DFT results

crystal	symmetry	system	method	remark	result
AlGa₂N₃	I4̄m2	[110] axis strained by +1.6%, remaining dimensions unchanged	LAK	-	energy relative to the unstrained cell 1.999 meV/atom; uniaxial stress, positive in tension 4.556 GPa
double perovskite La₂NaO₆Ta	-	ε_biax = +2.4% in the (100) plane	PET-OMat-S (machine-learned potential)	-	energy relative to the unstrained cell 9.443 meV/atom; mean in-plane stress, positive in tension 4.221 GPa
ordered Mg₀.₅Cd₀.₅O	R3̄m	ε_biax = +2.4% in the (0001) plane	DFT (PBEsol)	-	energy relative to the unstrained cell 9.970 meV/atom; mean in-plane stress, positive in tension 5.942 GPa
BaP₂S₈Ti	P3̄	(0001) in-plane biaxial strain of +4.5%, no out-of-plane cell relaxation	DFT (PBEsol)	-	energy relative to the unstrained cell 22.80 meV/atom; mean in-plane stress, positive in tension 3.371 GPa
Mg₄S₃Se₂Zn	R3m	(0001) in-plane biaxial strain of +1%, no out-of-plane cell relaxation	LDA+U	-	energy relative to the unstrained cell 1.872 meV/atom; mean in-plane stress, positive in tension 1.364 GPa
CaCuSe₄Zn₂	I4̄2m	-1.2% strain applied along the [110] axis	PET-MAD-S 1.6 (machine-learned potential)	-	energy relative to the unstrained cell 0.363 meV/atom; uniaxial stress, positive in tension -0.385 GPa
Pt₂S₈Se₂Sn₃	P3m1	-0.5% strain applied along the [112̄0] axis	rVV10	-	energy relative to the unstrained cell 0.200 meV/atom; uniaxial stress, positive in tension -0.575 GPa
chalcopyrite AgInS₂	I4̄2d	ε_biax = -1.5% in the (001) plane	GAM	-	energy relative to the unstrained cell 1.758 meV/atom; mean in-plane stress, positive in tension -0.659 GPa
Br₄F₄Pb₃Sn	Cm	+0.8% strain applied along the [010] axis	r2SCAN+rVV10	doubtful: the cells may differ in a second way, such as a distortion that only some of them made, so their differences needn't come from the stated change	energy relative to the unstrained cell 0.036 meV/atom; uniaxial stress, positive in tension 0.611 GPa
CoNi₅S₈	F4̄3m	[110] axis strained by +2.4%, remaining dimensions unchanged	PET-MAD-S 1.6 (machine-learned potential)	-	energy relative to the unstrained cell 5.175 meV/atom; uniaxial stress, positive in tension 4.601 GPa
BaCaAg2As2	P-3m1	-2% biaxial strain in the (11-20) plane	DFT (PBEsol)	-	energy relative to the unstrained cell 6.906 meV/atom; mean in-plane stress, positive in tension -2.317 GPa
Zr5Al3	I4/mcm	-2.25% uniaxial strain along [001], other dimensions held	MACE-MPA-0 (machine-learned potential)	-	energy relative to the unstrained cell 5.215 meV/atom; uniaxial stress, positive in tension -3.675 GPa
hexagonal SZn	-	[0001]–[11̄00] shear strain: +2.25%	r2SCAN meta-GGA	-	energy relative to the unstrained cell 0.915 meV/atom; shear stress 0.665 GPa
Co₄NNi₄	I4/mmm	+3.6% strain applied along the [001] axis	HSE06 hybrid DFT	doubtful	energy relative to the unstrained cell 8.843 meV/atom; uniaxial stress, positive in tension 7.347 GPa
Cu₂GeHgS₂Te₂	C2	ε_biax = +2% in the (010) plane	PET-OMat-S (machine-learned potential)	-	energy relative to the unstrained cell 3.558 meV/atom; mean in-plane stress, positive in tension 1.118 GPa
O₂Pb	I4₁/amd	ε_biax = -3% in the (100) plane	DFT (PBEsol)	-	energy relative to the unstrained cell 19.46 meV/atom; mean in-plane stress, positive in tension -6.837 GPa
stannite-type CdCu₂Se₄Sn	-	[100]–[001] shear strain: +4.5%	r2SCAN meta-GGA	-	energy relative to the unstrained cell 4.669 meV/atom; shear stress 1.358 GPa
C₄GePb₂Si₂Sn	P1	-0.5% strain applied along the [001] axis	r2SCAN meta-GGA	-	energy relative to the unstrained cell 0.273 meV/atom; uniaxial stress, positive in tension -1.085 GPa
ordered LiCl₀.₅I₀.₅	I4̄2d	ε_biax = +3% in the (001) plane	PET-OMat-S+D3(BJ) (machine-learned potential)	-	energy relative to the unstrained cell 2.122 meV/atom; mean in-plane stress, positive in tension 0.417 GPa
AlNi₅	Cmmm	-3% strain applied along the [001] axis	EAM (force field)	-	energy relative to the unstrained cell 1.686 meV/atom; uniaxial stress, positive in tension -1.134 GPa
Au₂HgS₃SiTe	Cm	ε_biax = +1.5% in the (001) plane	r2SCAN meta-GGA	-	energy relative to the unstrained cell 1.053 meV/atom; mean in-plane stress, positive in tension 0.422 GPa
chalcopyrite AgAlTe₂	-	ε_biax = -0.8% in the (110) plane	r2SCAN+D3(BJ)	-	energy relative to the unstrained cell 0.949 meV/atom; mean in-plane stress, positive in tension -0.628 GPa
AlGa₂InSb₄	P4̄2m	(001) in-plane biaxial strain of +2%, no out-of-plane cell relaxation	SevenNet-l3i5 (machine-learned potential)	-	energy relative to the unstrained cell 5.733 meV/atom; mean in-plane stress, positive in tension 1.405 GPa
PtLi7	Fm-3m	+1% biaxial strain in the (001) plane	DFT-LDA	-	energy relative to the unstrained cell 0.156 meV/atom; mean in-plane stress, positive in tension 0.181 GPa
Al₆As₅Sb	P3m1	ε_biax = -3% in the (0001) plane	PET-OMat-S+D3(BJ) (machine-learned potential)	-	energy relative to the unstrained cell 20.17 meV/atom; mean in-plane stress, positive in tension -4.682 GPa
MoPd₉Ta₂	P4/mmm	ε_biax = +3.6% in the (001) plane	MACE-MPA-0 (machine-learned potential)	-	energy relative to the unstrained cell 29.42 meV/atom; mean in-plane stress, positive in tension 7.331 GPa
CuHfNiRh	Pmmm	ε_biax = +1.6% in the (001) plane	WC	doubtful	energy relative to the unstrained cell 6.261 meV/atom
ordered Cd₀.₂₅Hg₀.₇₅S	R3m	+1.6% strain applied along the [11̄00] axis	r2SCAN meta-GGA	-	energy relative to the unstrained cell 0.882 meV/atom; uniaxial stress, positive in tension 0.727 GPa
Ag₂Rh₃Sb	P3̄m1	ε_biax = -2.4% in the (0001) plane	PET-OMAD-S (machine-learned potential)	-	energy relative to the unstrained cell 20.41 meV/atom; mean in-plane stress, positive in tension -9.052 GPa
CN₂O₂Y₂	P6₃/mmc	[0001] axis strained by +2.25%, remaining dimensions unchanged	r2SCAN meta-GGA	-	energy relative to the unstrained cell 5.295 meV/atom; uniaxial stress, positive in tension 5.324 GPa
CdHgMg₂S₂Se₂	Pmm2	(010) in-plane biaxial strain of +3%, no out-of-plane cell relaxation	DFT (PBEsol)	-	energy relative to the unstrained cell 16.25 meV/atom; mean in-plane stress, positive in tension 3.219 GPa
Pt₄Sc₅Sn	P4/mmm	+1.6% strain applied along the [100] axis	r2SCAN meta-GGA	doubtful: the k-mesh, or the interpolation on it, may be too coarse	energy relative to the unstrained cell 0.695 meV/atom; uniaxial stress, positive in tension 0.245 GPa